Simulation summary

[DFT-r2SCAN] BiNa2PmS4 (P2/m): hole mass (at 9° from a) = 0.28 m_e, hole mass (at 9° from the normal to the ab plane) = 1.3 m_e, hole mass (along b) = 1.6 m_e
[r²SCAN+rVV10] Bi2IrRhSe2 (P21): density = 11.48 g/cm³, energy above competing phases = -1 meV/atom, cohesive energy = 4.40 eV/atom
[DFT-HSE06] Au2CdGeSeSTe2 (Cm): computed smallest direct gap = 0.697 eV
[DFT-r2SCAN] AlPd6Sb2 (P-62m): volume = 16.4 Å³ per atom
[DFT-PBEsol] AuBa2Sr6 (Fm-3m): computed band gap = 0.00 eV
[DFT-r2SCAN] As2La2O2TiZn (P-4m2): volume = 19.3 Å³ per atom
[r²SCAN+rVV10] amorphous B56Al23Na21 oxide (remark: a learned potential made the glass): density = 2.114 g/cm³, Young's modulus = 35.775 GPa, mean coordination of the cations = 3.788, mean bond length = 1.788 Å, formation energy = -2.671 eV/atom
[rVV10] Cl3I (P-1), P = 4 GPa: lowest optical phonon at the zone centre (negative if imaginary) = 58.89 cm⁻¹
[DFT-PBEsol] Ca4S7SeSn2 (Pm): lowest optical phonon at the zone centre (negative if imaginary) = 57.70 cm⁻¹
[r²SCAN+rVV10] C4H10AuO2PSe2 (Iba2): shear modulus = 6.9 GPa, Young's modulus = 17.6 GPa, Poisson ratio = 0.27, density = 3.38 g/cm³, hydrostatic bulk modulus = 12.7 GPa, universal anisotropy index = 0.34
[DFT (LDA)] AgMo4TaW2 (P4/mmm): density of states within about 0.2 eV of the Fermi level = 0.714 states/eV per atom
[r²SCAN+U and HSE06] LaMn2O12Sr3W2 (P1) (remark: signs depend on the cell's orientation): piezoelectric stress coefficient (e31) = -0.08 C/m², piezoelectric stress coefficient (e32) = 0.09 C/m², piezoelectric stress coefficient (e33) = -0.03 C/m², piezoelectric stress coefficient (e34) = -0.15 C/m², piezoelectric stress coefficient (e35) = 0.07 C/m², piezoelectric stress coefficient (e36) = -0.05 C/m²
[DFT-r2SCAN] Cu2GaMnS4 (I-42m): plasma frequency = 2.38 eV, rms Fermi velocity = 3.07 ×10⁵ m/s, resistivity times mean free path = 30.2 ×10⁻¹⁶ Ω m², lowest plasma frequency = 2.20 eV, highest plasma frequency = 2.46 eV, resistivity times mean free path along best axis = 27.6 ×10⁻¹⁶ Ω m²
[r²SCAN+U] wolframite-type MoNiO4: mean Bader basin volume (Ni) = 8.6 Å³, mean Bader basin volume (Mo) = 8.6 Å³, mean Bader basin volume (O) = 11.6 Å³
[r²SCAN+D3(BJ)] SiGeS4 (P21): mean electron mass = 0.97 electron masses
[DFT-r2SCAN] Mg3Hf2N4 (R-3m): density = 7.20 g/cm³, energy above competing phases = 67 meV/atom, cohesive energy = 5.54 eV/atom, states at Fermi level = 0.11 per eV per atom
[DFT-r2SCAN] AuBi2Pd(10-11) surface (P-3m1), outermost layer Bi, subsurface Au and, on the other side, outermost layer Pd, subsurface Bi: mean surface energy = 0.69 J/m², mean tensile surface stress averaged over directions = 0.5 N/m
[DFT-r2SCAN] K2SSb2Se3 (P1): volume = 32.6 Å³ per atom
[DFT-r2SCAN] Ga2Ho (P6/mmm): electrons per atom (filled shells, Ho 5d) = 2.0, band centre from the Fermi level (filled shells, Ho 5d) = -2.15 eV, electrons per atom (filled shells, Ga 4s) = 0.9, band centre from the Fermi level (filled shells, Ga 4s) = -7.35 eV, electrons per atom (filled shells, Ga 4p) = 2.3, band centre from the Fermi level (filled shells, Ga 4p) = -2.96 eV
[DFT-r2SCAN] Al4C6Zr3 (R-3m): highest phonon energy = 100 meV
[DFT-r2SCAN] AuCa2Pt (P21/m): plasma frequency = 4.31 eV, rms Fermi velocity = 6.96 ×10⁵ m/s, resistivity times mean free path = 19.6 ×10⁻¹⁶ Ω m², lowest plasma frequency = 3.42 eV, highest plasma frequency = 5.02 eV, resistivity times mean free path along best axis = 14.8 ×10⁻¹⁶ Ω m²
[r²SCAN+rVV10] C16H22Cl6F2N2Sn (P-1): energy above hull = 136 meV/atom, cohesive energy = 4.42 eV/atom, density = 1.84 g/cm³, formation energy with spin-orbit coupling = -0.391 eV/atom
[Boltzmann equation in PET-MAD, on a structure that the potential relaxed and DFT didn't, with Ta's mass set to 121.8] LaO6TaTi (P6322), temperature: 300, mass of: Ta, mass: 121.8: mean lattice thermal conductivity at 300 K by the Boltzmann equation in a learned potential, with one element's mass changed = 2.71 W/(m K), lattice thermal conductivity in its best direction at 300 K by the Boltzmann equation in a learned potential, with one element's mass changed = 2.85 W/(m K), lattice thermal conductivity in its worst direction at 300 K by the Boltzmann equation in a learned potential, with one element's mass changed = 2.44 W/(m K), ratio of the best direction's lattice thermal conductivity to the worst's at 300 K by the Boltzmann equation in a learned potential, with one element's mass changed = 1.17, mean lattice thermal conductivity with one isotope of each element at 300 K by the Boltzmann equation in a learned potential, with one element's mass changed = 2.74 W/(m K), mean width of the phonons, as a share of their frequency, at 300 K by the Boltzmann equation in a learned potential, with one element's mass changed = 4.67 %
[DFT-r2SCAN] PtB (P-3m1): highest phonon energy = 85 meV